Calculated properties

DFT-r2SCAN run on Ca4Mg3In [R-3m] finished: interband ε2 at 3 eV = 5.9, interband ε2 at 5 eV = 2.1
DFT-r2SCAN run on CaAu2Si2 [I4/mmm] finished: interband ε2 at 3 eV = 17, interband ε2 at 5 eV = 5.5
DFT-r2SCAN run on Ba2PdGe6 [P-3m1] finished: interband ε2 at 0.5 eV = 18, interband ε2 at 0.75 eV = 21, interband ε2 at 1 eV = 24, interband ε2 at 1.25 eV = 24, interband ε2 at 1.5 eV = 27, interband ε2 at 2 eV = 18
DFT-r2SCAN run on zinc germanium arsenide (ZnGeAs2) [P-4m2] finished: interband ε2 at 3 eV = 7.2, interband ε2 at 5 eV = 12
DFT-r2SCAN run on LaPtGaAl2 [I4mm] finished: interband ε2 at 3 eV = 12, interband ε2 at 5 eV = 8.6
DFT-r2SCAN run on MnRh2Al3 [P4/mmm] finished: interband ε2 at 0.5 eV = 31, interband ε2 at 0.75 eV = 32, interband ε2 at 1 eV = 28, interband ε2 at 1.25 eV = 22, interband ε2 at 1.5 eV = 20, interband ε2 at 2 eV = 16
DFT-r2SCAN run on Na3Ba(O2)4 [I4/mmm] finished: interband ε2 at 3 eV = 0.00, interband ε2 at 5 eV = 3.1
DFT-r2SCAN run on HfIrGa [Pnma] finished: interband ε2 at 3 eV = 18, interband ε2 at 5 eV = 11
DFT-r2SCAN run on Y5Ge3O [P63/mcm] finished: interband ε2 at 0.5 eV = 31, interband ε2 at 0.75 eV = 14, interband ε2 at 1 eV = 16, interband ε2 at 1.25 eV = 20, interband ε2 at 1.5 eV = 16, interband ε2 at 2 eV = 12
r2SCAN+rVV10 run on La6Ge2BiSe3 [C2/m] finished: interband ε2 at 0.5 eV = 0.66, interband ε2 at 0.75 eV = 2.8, interband ε2 at 1 eV = 6.5, interband ε2 at 1.25 eV = 8.9, interband ε2 at 1.5 eV = 9.5, interband ε2 at 2 eV = 7.3
DFT-r2SCAN run on Sc4GeTe2Se [P2/m] finished: interband ε2 at 0.5 eV = 13, interband ε2 at 0.75 eV = 5.0, interband ε2 at 1 eV = 7.3, interband ε2 at 1.25 eV = 10, interband ε2 at 1.5 eV = 10, interband ε2 at 2 eV = 11
DFT-r2SCAN run on Sc4MnRh5 [P4/mmm] finished: interband ε2 at 3 eV = 8.5, interband ε2 at 5 eV = 13